First-principles data

Compound & Space group & Theory & Result \\
\hline
rhombohedral Na1 Se1 Te1 Y1 & R3m & PET-MAD-S 1.6 (machine-learned potential) & volume of the unit cell (hexagonal axes) 341.3 Å³; number of atoms in the cell 12; volume per atom 28.44 Å³ \\
sillenite-type Bi12O16(PO4) & - & r2SCAN & volume of the conventional unit cell (66 atoms) 1068 Å³ \\
scheelite-type silver perrhenate & - & PBEsol & unit cell volume (Z = 4) 322.3 Å³ \\
rhombohedral Al2 Ba2 Pt1 & R-3m & MACE-MPA-0 (machine-learned potential) & unit cell volume (hexagonal axes) 528.9 Å³; number of formula units Z 3 \\
rhombohedral B1 Ca1 Ga1 O6 Sn1 & R3 & HSE06 & unit cell volume (hexagonal axes) 363.5 Å³; number of atoms in the cell 30 \\
Ni3Te & P63/mmc & r2SCAN+rVV10 & volume of the conventional unit cell 101.9 Å³; number of formula units Z 2 \\
In5P2AsSb2 & Imm2 & PBEsol & cell volume 586.9 Å³; number of formula units Z 2 \\
trigonal Co1 Ir2 Si3 Ti3 & P3m1 & PBEsol & unit-cell volume 142.1 Å³; number of formula units Z 1 \\
orthorhombic Al2 Bi1 P1 & Pmc21 & PET-OMAD-S (machine-learned potential) & conventional cell volume (8 atoms) 203.4 Å³; volume per atom 25.43 Å³ \\
monoclinic Nb1 Se2 Sn1 Te2 & P2/m & rev-vdW-DF2 & conventional cell volume 171.7 Å³; number of formula units Z 1 \\
tetragonal Co1 Fe2 Pd1 Rh1 & I4mm & r2SCAN & conventional cell volume 129.9 Å³; number of atoms in the cell 10; volume per atom 12.99 Å³ \\
(NH3OH)2C4O4N10·H2O & P21 & r2SCAN+rVV10 & unit cell volume 596.0 Å³; number of formula units Z 2 \\